Simulation summary

1. B3Cu2Ir4 in Amm2, No. 38: r2SCAN plasma frequency 5.23 eV, rms Fermi velocity 6.48 ×10⁵ m/s, resistivity times mean free path 12.2 ×10⁻¹⁶ Ω m², lowest plasma frequency 3.08 eV, highest plasma frequency 6.22 eV, resistivity times mean free path along best axis 8.70 ×10⁻¹⁶ Ω m²
2. AgC4CuN6 in Amm2, No. 38, +2% biaxial strain parallel to (001), zero out-of-plane strain: r2SCAN mean distance to the nearest neighbour 1.313 Å, shortest distance from Ag to its first shell of neighbours 2.031 Å, longest distance from Ag to its first shell of neighbours 2.032 Å
3. Ga2In2Zn in R-3m, No. 166: r2SCAN resistivity times mean free path along worst axis 7.60 ×10⁻¹⁶ Ω m²
4. TiO in P-62m: r2SCAN+D3(BJ) density of states within about 0.4 eV of the Fermi level 0.171 states/eV per atom
5. Ca6PdAg5 in Cmmm: r2SCAN permittivity at 633 nm (ε1) -11, permittivity at 633 nm (ε2) 7.3
6. MoNb in Cmmm, No. 65: r2SCAN unscreened plasma energy of free electrons 8.17 eV, least unscreened plasma energy over polarisations 7.96 eV, lowest plasmon 11.10 eV, plasmonic quality −ε1/ε2 at 633 nm 0.19, sunlight absorbed by an opaque piece 31 %, daylight through a 10 nm film 14 %
7. IrMo3PtRu in Amm2, No. 38, +1.2% strain applied along the [001] axis: LDA calculated band gap 0.0 eV
8. Cs2Li2NpTe4 in C2/m, No. 12: r2SCAN+rVV10 energy above hull 0.0 meV/atom, cohesive energy 3.48 eV/atom, density 5.37 g/cm³, formation energy with spin-orbit coupling -1.280 eV/atom
9. Ba6In5N in R-3c, No. 167, (0001) surface, a half-occupied layer of N termination above In: r2SCAN tensile surface stress averaged over directions -0.1 N/m
10. Rb2AuSbS4 in Pbcm: r2SCAN+rVV10 elastic constant (C44) 6.2 GPa, elastic constant (C55) -0.1 GPa, elastic constant (C66) 0.5 GPa
11. Pd2V in Immm, No. 71, T = 600 K: r2SCAN frequency below which heat is carried (50%) 94 cm-1, frequency below which heat is carried (90%) 174 cm-1
12. AlRh3Sr2 in R-3m, No. 166: PBEsol+DMFT largest lasting moment of a d shell in the paramagnet 0.050 μB, largest instantaneous moment of a d shell 1.075 μB, mass enhancement of the quasiparticles 1.131
13. CrO4Sr2 in Pnma, No. 62: r2SCAN+U field gradient Vzz (Cr) 0.46 ×10²¹ V/m², field gradient's asymmetry (Cr) 0.41, quadrupole coupling size (Cr) 1.67 MHz, highest NQR line (Cr) 0.859 MHz
14. Hg2Li5Sn in I4/mmm, No. 139: r2SCAN+rVV10 net moment 0.0 μB/atom
15. Mo2N/AlN (0001): r2SCAN interface energy 1.90 J/m²
16. C8H4O6U in C2/c, No. 15: r2SCAN+rVV10 shifted to the HSE06 gap onset of direct absorption at 1 per μm 3.70 eV, calculated onset above band gap 0.26 eV, onset of direct absorption at 10 per μm 3.97 eV, direct absorption at 589 nm 0.00 per μm, efficiency of an ideal solar cell 0.5 μm thick by direct absorption 0.8 %
17. Nb2Ni3Zn in Fmmm, No. 69: r2SCAN volume 13 Å³/atom
18. ordered Mg0.5Hg0.5O in R-3m, No. 166: derived from a search for surface states (r2SCAN) share of the crystal's semilocal gap that the face keeps 100 %
19. Mg2PdPtSi4Sr2 in C222, No. 21, biaxial ε∥ = +0.75%, (100) plane: LDA volume 19 Å³/atom
20. GaInPd2Ti2 in P-6m2, No. 187: r2SCAN states at the Fermi level per eV per atom of its element (Ti 3d) 1.09, states at the Fermi level per eV per atom of its element (Pd 4d) 0.21, states at the Fermi level per eV per atom of its element (In 5s) 0.020, states at the Fermi level per eV per atom of its element (In 5p) 0.30, states at the Fermi level per eV per atom of its element (Ga 4s) 0.031, states at the Fermi level per eV per atom of its element (Ga 4p) 0.25
21. HfPd2Ti2 in I4/mmm, No. 139: r2SCAN shear modulus 49.1 GPa, Young's modulus 133 GPa, Poisson ratio 0.35, density 9.71 g/cm³, hydrostatic bulk modulus 146 GPa
22. B2CHoRh2 in I4/mmm, No. 139: r2SCAN phonon energy below which half of the resistivity at 77 K lies 11 meV
23. PPtTi in P-62m, No. 189: r2SCAN states at the Fermi level 0.66 per eV per atom
24. Cu3SF2 in Imm2: r2SCAN field gradient Vzz (S) 4.11 ×10²¹ V/m², field gradient's asymmetry (S) 0.05, quadrupole coupling size (S) 6.90 MHz, highest NQR line (S) 3.45 MHz, field gradient Vzz (F) 1.76 ×10²¹ V/m², field gradient's asymmetry (F) 0.70